DFT results

Compound; Space group; Theory; Remark; Result
Ca₄TeSe₃; R3̄m, rhombohedral; DFT (LDA); -; "conventional cell volume (hexagonal axes) 618.4 Å³; number of formula units Z 3; volume per atom 25.77 Å³"
ZrSnS; P4/nmm, tetragonal; r2SCAN+rVV10; -; conventional cell volume (6 atoms) 123.0 Å³
CdHfO₃; R3̄, rhombohedral; DFT (r2SCAN); -; conventional cell volume (hexagonal axes, Z = 6) 393.7 Å³
Ca₂Y₂As₂SeS; I4/mmm, tetragonal; r2SCAN+rVV10; -; "conventional cell volume 389.9 Å³; number of formula units Z 2"
Ta₂Ti₃VC₃; P3m1, trigonal; hybrid DFT (HSE06); -; conventional cell volume (Z = 1) 115.5 Å³
GeC; R3m, rhombohedral; PBEsol+D3(BJ); -; conventional cell volume (hexagonal axes, Z = 27) 643.3 Å³
Ni₂NBr; P3m1, trigonal; DFT (LDA); -; conventional cell volume (Z = 1) 53.34 Å³
In₃PTe₂; I4/mmm, tetragonal; DFT (r2SCAN); doubtful: it relaxed to a cell whose proportions differ from the given one's by over 8%; conventional cell volume (12 atoms) 333.4 Å³
V2PdAuS4; P312; DFT (r2SCAN); -; "conventional cell volume 392.3 Å³; number of formula units Z 3"
Al6N4AsP; Cm; MACE-MPA-0 (machine-learned potential); -; conventional cell volume (24 atoms) 325.2 Å³
Ta₃Cr; P4/mmm, tetragonal; DFT (PBEsol); -; "conventional cell volume (Z = 1) 64.18 Å³; volume per atom 16.04 Å³"
Cs₂FeScO₄; F4̄3m, cubic; r2SCAN+U; -; conventional cell volume (Z = 4) 680.0 Å³
Na₂PtH₄; I4/mmm, tetragonal; r2SCANh; -; "conventional cell volume 179.5 Å³; number of formula units Z 2"
Sr6N2BiAs; Fm-3m; DFT (PBE); -; "conventional cell volume 1120 Å³; number of formula units Z 4"
InAlS₃; P6₃/mmc, hexagonal; PET-OMAD-S (machine-learned potential); -; "conventional cell volume 204.2 Å³; number of atoms in the cell 10; volume per atom 20.42 Å³"
Au2CuZn; P4/mmm; DFT (r2SCAN); -; "conventional cell volume 60.27 Å³; number of formula units Z 1"